{"formula": "TlUGeO₅", "sg": "C2/c", "xc": "r²SCAN+U", "electron density-of-states effective mass [m₀]": 5.4, "N_C (300 K) [cm⁻³]": 3.1e+20, "CB1–CB2 separation within the CBM spin channel [eV]": 0.07, "hole DOS mass m_dh [m₀]": 28, "N_v at 300 K [cm⁻³]": 3.8e+21, "ΔE to next VB (same spin) [eV]": 0.14}
{"formula": "wadeite-type Rb₂TiSi₃O₉", "case": "positive charge carriers (holes)", "xc": "HSE06 with spin–orbit coupling", "peak relaxation-time-normalized power factor at 300 K [×10¹⁰ W/(m K² s)]": 16, "peak relaxation-time-normalized power factor at 600 K [×10¹⁰ W/(m K² s)]": 26, "peak relaxation-time-normalized power factor at 900 K [×10¹⁰ W/(m K² s)]": 29}
{"formula": "BiTeCl", "sg": "P63mc", "xc": "r²SCAN+rVV10 shifted to the HSE06 gap", "n_∞": 2.99, "electronic part of the relative permittivity (ε_el)": 8.93, "index of refraction at 589 nm": 3.50, "birefringence Δn at long wavelengths": 0.316, "birefringence value (Δn) at λ = 589 nm": 0.526, "direct absorption onset at α = 1 μm⁻¹ [eV]": 2.13}
{"formula": "InPO4", "sg": "Pnma", "case": "holes", "xc": "r²SCAN with spin–orbit coupling", "thermoelectric power at 900 K and a carrier density of 1e+18 cm⁻³ [μV/K]": 818, "thermoelectric power at 900 K and a carrier density of 1e+19 cm⁻³ [μV/K]": 619, "thermoelectric power at 900 K and a carrier density of 1e+20 cm⁻³ [μV/K]": 421, "thermoelectric power at 900 K and a carrier density of 1e+21 cm⁻³ [μV/K]": 222}
{"formula": "ZrMoFe₄", "sg": "F4̄3m", "xc": "r2SCAN", "N_4d(E_F) of Zr in states/(eV·Zr atom)": 0.58, "N_4d(E_F) of Mo in states/(eV·Mo atom)": 1.63, "N_3d(E_F) of Fe in states/(eV·Fe atom)": 0.50}
{"formula": "SrLa₂Pt₉", "sg": "R3̄m", "xc": "r2SCAN", "ε_1 at 633 nm": -4.2, "ε_2 at 633 nm": 23}
{"formula": "zinc telluride(101̄0) surface", "sg": "P6₄22", "case": "top layer half a plane of Zn₂Te₂, then ZnTe, from the bulk band edges", "observed": "ZnTe (phase not stated): surface ionisation energy 5.76 eV (photothreshold)", "xc": "r²SCAN+rVV10", "surface ionization potential [eV]": 5.15}
{"formula": "TiPdAuAl", "sg": "F4̄3m", "xc": "r2SCAN", "number of 3d electrons per titanium atom in filled states": 2.8, "DOS-weighted average of E − E_F over occupied Ti 3d states [eV]": -2.21, "number of 4d electrons per palladium atom in filled states": 9.3, "DOS-weighted average of E − E_F over occupied Pd 4d states [eV]": -3.62, "number of 5d electrons per gold atom in filled states": 9.5, "DOS-weighted average of E − E_F over occupied Au 5d states [eV]": -5.73}
{"formula": "Cu₂OF₂", "sg": "Fddd", "xc": "r2SCAN", "elastic stiffness constant C11 [GPa]": 32.1, "elastic stiffness constant C12 [GPa]": 54.7, "elastic stiffness constant C13 [GPa]": 17.5, "elastic stiffness constant C22 [GPa]": 142, "elastic stiffness constant C23 [GPa]": 40.6, "elastic stiffness constant C33 [GPa]": 98.5}
{"formula": "Be₂CuScTe₄", "sg": "Ama2", "xc": "HSE06", "heat of formation [eV per atom]": -0.60}
{"formula": "FeRhTeO6", "sg": "P42nm", "xc": "r²SCAN+U", "remark": "without LO-TO splitting", "highest optical phonon frequency at Γ [cm⁻¹]": 751}
{"formula": "YTa₂B₆", "sg": "P6/mmm", "xc": "r2SCAN", "zz component of the B electric-field-gradient tensor in its principal axis system [×10²¹ V/m²]": -0.41, "η of the EFG at B": 0.25, "B quadrupolar coupling constant C_Q (absolute value) [MHz]": 0.398, "highest pure quadrupole resonance frequency of boron [MHz]": 0.201}
{"formula": "zircon lutetium vanadate", "case": "at p = 6 GPa", "observed": "LuVO4 (I41/amd) at ambient pressure: band gap 3.8 eV (single crystal)", "xc": "HSEsol", "calculated min. direct gap [eV]": 4.469}
{"formula": "Zr3IrZn2", "sg": "P-3m1", "xc": "r2SCAN", "ε_1 at 633 nm": -2.3, "ε_2 at 633 nm": 22}
{"formula": "InGa₄P₅", "sg": "I4̄", "xc": "r2SCAN", "harmonic mean of the directional hole effective masses [m₀]": 0.219}
{"formula": "Ba₂MgZn₄Ga₃", "sg": "P4̄m2", "xc": "r2SCAN", "N_5d(E_F) of Ba in states/(eV·Ba atom)": 0.70, "N_3d(E_F) of Zn in states/(eV·Zn atom)": 0.012, "N_4s(E_F) of Ga in states/(eV·Ga atom)": 0.027, "N_4p(E_F) of Ga in states/(eV·Ga atom)": 0.63}
{"formula": "SrLa2ZrO6", "sg": "R3", "case": "N substituting for O (next to 1 Zr), 16.7% N", "xc": "r2SCAN", "net spin magnetisation per cell [μB]": 1, "largest local spin magnetic moment μ_spin [μB]": 0.728}
{"formula": "La₂Au₃Ga", "sg": "Pmm2", "xc": "r2SCAN", "modulus of elasticity in shear [GPa]": 25.4, "modulus of elasticity in tension [GPa]": 69.0, "Poisson ratio": 0.36, "theoretical density [g/cc]": 10.9, "bulk modulus of elasticity [GPa]": 74.7, "elastic anisotropy index Aᵁ": 0.47}
{"formula": "Am₃Si₂B₆O₁₆", "sg": "P1̄", "xc": "r2SCAN", "net magnetic moment μ [μB per atom]": 0.78}
{"formula": "Mg₆SnO₈", "sg": "Fm3̄m", "case": "aluminum substituting for tin", "xc": "HSE06", "remark": "further charges may be stable; The perfect crystal gains by a distortion that a defect or a carrier set off in another calculation, so it is probably unstable at 0 K, and these numbers are for the undistorted form", "(0/−1) acceptor level above the valence band [eV]": 0.82, "(0/−1) acceptor level below the conduction band [eV]": 4.75}
{"formula": "CoAg3", "sg": "Pm-3m", "xc": "r2SCAN", "remark": "doubtful", "net magnetic moment μ [μB per atom]": 0.50}
{"formula": "Ti₆C₃N₂", "sg": "C2/m", "case": "biaxial ε_∥ = -2%, (010) plane", "xc": "GFN1-xTB (tight binding)", "elastic strain energy [meV/atom]": 9.499, "average in-plane stress (σ_xx + σ_yy)/2 (tensile > 0) [GPa]": -8.011}
{"formula": "MgBr₂(0001) (P3̄m1) covered by WSe₂(0001) (P6₃/mmc)", "xc": "r²SCAN+rVV10", "separation work [J m⁻²]": 0.22, "shortest film–substrate distance [Å]": 3.65, "interfacial dipole [eV]": 0.09}
{"formula": "NaLiB₂N₂H₁₀", "sg": "P1̄", "case": "oxygen substituting for nitrogen, lattice site 2i, frac. coords [0.49, 0.22, 0.12]", "xc": "HSE06", "(+1/−1) transition level above the valence band [eV]": 3.01, "(+1/−1) transition level below the conduction band [eV]": 2.55}